Zn₃PI₃ [Pm]; r²SCAN+rVV10; magnetic moment: 0.00 μ_B/atom